DFT results

With r2SCAN, we obtain for beta-copper tetraborate a mean on-site force constant Φii of Cu of 222 N/m, a mean on-site force constant Φii of B of 499 N/m and a mean on-site force constant Φii of O of 432 N/m.